DFT results

Calculations on Ti5Mo3 (space group Im-3m) with DFT-r2SCAN yield a cell volume (16 atoms) of 255.7 Å³.
With DFT-r2SCAN, we obtain for Pd4SiTe (space group P4/mmm) a cell volume (6 atoms) of 106.4 Å³.
With DFT-r2SCAN, we obtain for Zr27O49 (space group P3m1) a cell volume (Z = 1) of 882.8 Å³.
With r2SCAN+rVV10, we obtain for Cs2HfI5Cl (space group I4mm) a cell volume of 750.1 Å³, a number of formula units Z of 2 and a volume per atom of 41.67 Å³.
With DFT-r2SCAN, we obtain for La2Pt3Cd3 (space group Amm2) a cell volume of 367.0 Å³ and a number of atoms in the cell of 16.
Calculations on MgPt2Ga (space group P4/mmm) with PET-MAD-S 1.6 (machine-learned potential) yield a cell volume of 59.98 Å³ and a number of atoms in the cell of 4.
With DFT-r2SCAN, we obtain for SrHg2F8 (space group I422) a cell volume of 365.9 Å³ and a number of atoms in the cell of 22.
Calculations on Ca3MgAsSe2Cl (space group Immm) with DFT-HSE06 yield a cell volume of 397.9 Å³ and a number of atoms in the cell of 16.
Calculations on indium(II) telluride (InTe) (space group R3m) with PET-MAD-S 1.6+D3(BJ) (machine-learned potential) yield a cell volume (hexagonal axes) of 422.5 Å³ and a number of formula units Z of 6.
Calculations on In2Al2As3Sb (space group R3m) with PET-MAD-S 1.6 (machine-learned potential) yield a cell volume (hexagonal axes) of 648.4 Å³ and a number of formula units Z of 3.
Calculations on Cs4In4O7 (space group C2) with r2SCAN+rVV10 yield a cell volume of 643.2 Å³ and a number of formula units Z of 2.
Calculations on ordered K0.5Na0.5TaO3 (space group Fm-3m) with MACE-MPA-0 (machine-learned potential) yield a cell volume (40 atoms) of 514.7 Å³.
With rev-vdW-DF2, we obtain for PbSnSSe (space group Amm2) a cell volume (8 atoms) of 211.9 Å³.
With SevenNet-l3i5 (machine-learned potential), we obtain for Ta2CrRu3 (space group R-3m) a cell volume (hexagonal axes, 18 atoms) of 272.8 Å³.
Calculations on In2GaPAs2 (space group Cm) with DFT-PBEsol yield a cell volume of 305.0 Å³, a number of atoms in the cell of 12 and a volume per atom of 25.41 Å³.
Calculations on Ga4AlBAs4Sb2 (space group Cm) with SevenNet-0+D3(BJ) (machine-learned potential) yield a cell volume of 539.8 Å³ and a number of formula units Z of 2.
With DFT-r2SCAN, we obtain for BaTaNbO6 (space group P3) a cell volume of 140.8 Å³ and a number of formula units Z of 1.
Calculations on Ti9Nb (space group P-6m2) with DFT-PBEsol yield a cell volume of 167.6 Å³, a number of atoms in the cell of 10 and a volume per atom of 16.76 Å³.
Calculations on Sn4SiGe3 (space group P3m1) with DFT (LDA) yield a cell volume of 222.5 Å³ and a number of formula units Z of 1.
Calculations on B2 AlCo (space group Pm-3m) with PET-MAD-S 1.6 (machine-learned potential) yield a cell volume (Z = 1) of 22.44 Å³ and a volume per atom of 11.22 Å³.
Calculations on LuSc3O6 (space group R-3) with DFT-r2SCAN yield a cell volume (hexagonal axes, 30 atoms) of 389.9 Å³ and a volume per atom of 13.00 Å³.
Calculations on Ti3TaN (space group Pm-3m) with DFT-HSE06 yield a cell volume (Z = 1) of 71.58 Å³.
With DFT-PBEsol, we obtain for UCo4Ga (space group F-43m) a cell volume of 303.8 Å³ and a number of formula units Z of 4.
With DFT-r2SCAN, we obtain for α-lithium nitridovanadate a cell volume (Z = 2) of 217.9 Å³ and a volume per atom of 9.080 Å³.